{"compound": "Rb2As2P", "space_group": "Fmmm", "method": "r2SCAN+rVV10", "nearest-neighbour bond length d(As–P) [Å]": 2.28, "nearest-neighbour bond length d(Rb–As) [Å]": 3.52}
{"compound": "YSc2PdO", "space_group": "P4/mmm", "method": "r2SCAN", "Vzz(Y) [×10²¹ V/m²]": 0.32, "ηQ(Y)": 0.00, "Vzz(Sc) [×10²¹ V/m²]": -3.06, "ηQ(Sc)": 0.40, "absolute value of the nuclear quadrupole coupling constant of scandium [MHz]": 16.3, "frequency of the uppermost Sc NQR line [MHz]": 3.43}
{"compound": "CuIn intermetallic", "space_group": "P6_3/mmc", "system": "+3% axial strain along [1-100] at fixed cross-section", "method": "MACE-MPA-0 (machine-learned potential)", "strain energy per atom [meV/atom]": 3.880, "longitudinal stress in uniaxial tension (+) or compression (−) [GPa]": 2.068}
{"compound": "CdTe", "space_group": "R3m", "method": "HSE06", "theoretical minimum direct energy gap [eV]": 1.52, "mass density [g/cm³]": 5.64, "energy relative to competing phases [meV/atom]": -355, "observed": "CdTe (F-43m): density 5.85 g/cm³ (300 K); CdTe (sphalerite, F-43m): band gap 1.5 eV (at Γ)"}
{"compound": "SrZnNiF6", "space_group": "P-31c", "method": "r2SCAN+U shifted to the HSE06 gap", "n(E ⊥ c) at 589 nm": 1.49, "refractive index along the c axis at 589 nm": 1.48}
{"compound": "ScNi2Al intermetallic", "space_group": "P6_3/mmc", "method": "r2SCAN", "partial DOS of Sc 3d states at EF per eV and Sc atom": 0.73, "partial DOS of Ni 3d states at EF per eV and Ni atom": 0.69, "partial DOS of Al 3p states at EF per eV and Al atom": 0.66}
{"compound": "lithium copper fluoride LiCu2F5", "space_group": "Cmcm", "method": "r2SCAN+U", "absolute value of the nuclear quadrupole coupling constant of copper [MHz]": 125, "frequency of the uppermost Cu NQR line [MHz]": 66.2}
{"compound": "Ge7Si9", "space_group": "Pm", "system": "phosphorus-for-germanium substitution (PGe), Wyckoff position 1b at (0.38, 0.5, 1.0)", "method": "r2SCAN with HSE06 band edges", "remark": "further charges may be stable", "(0/+1) charge transition level above the VBM [eV]": 0.96, "(0/+1) charge transition level below the CBM [eV]": 0.03}
{"compound": "YRhIrGe2", "space_group": "P4/nmm", "method": "r2SCAN", "partial DOS of Y 4d states at EF per eV and Y atom": 0.76, "partial DOS of Rh 4d states at EF per eV and Rh atom": 0.50, "partial DOS of Ir 5d states at EF per eV and Ir atom": 0.36, "partial DOS of Ge 4s states at EF per eV and Ge atom": 0.044, "partial DOS of Ge 4p states at EF per eV and Ge atom": 0.35}
{"compound": "Hg4Se3Te", "space_group": "R3m", "method": "optB88-vdW", "volume [Å³ per atom]": 32.1}
{"compound": "MgHfNiIr intermetallic", "space_group": "F-43m", "method": "r2SCAN", "absorption cross section per unit volume of a small sphere in water from 400 to 700 nm [μm²/μm³]": 20, "absorption cross section per unit volume of a small sphere in water from 700 to 1350 nm [μm²/μm³]": 6.7}
{"compound": "silver manganese selenide AgMnSe2", "space_group": "Pm", "method": "r2SCAN", "total magnetic moment per atom [μB/atom]": 0.00}
{"compound": "Mg4NiO5", "space_group": "I4/m", "method": "r2SCAN", "volume [Å³ per atom]": 9.2}
{"compound": "Ga2Al2NP3", "space_group": "Cm", "method": "PBEsol", "Voigt–Reuss–Hill shear modulus [GPa]": 56.68, "polycrystalline Young's modulus (Hill) [GPa]": 143.3, "Poisson's ratio (Voigt–Reuss–Hill average)": 0.264, "Vickers hardness (empirical model) [GPa]": 8.558, "speed of sound (longitudinal, polycrystalline) [km/s]": 7.026}
{"compound": "palladium bismuth telluride Pd6BiTe", "space_group": "P4/mmm", "method": "r2SCAN", "reflectance (λ = 450 nm) [%]": 59, "reflectance (λ = 550 nm) [%]": 62, "reflectance (λ = 633 nm) [%]": 64, "reflectance (λ = 650 nm) [%]": 64}
{"compound": "magnesium cobalt vanadium oxide MgCo2V2O8", "space_group": "Pm", "method": "r2SCAN+U shifted to the HSE06 gap", "real part of the refractive index for E ∥ b at 589 nm": 2.15, "refractive index (589 nm, 54° from c)": 2.16, "index of refraction at 31° to the a-axis for a wavelength of 589 nm": 2.23}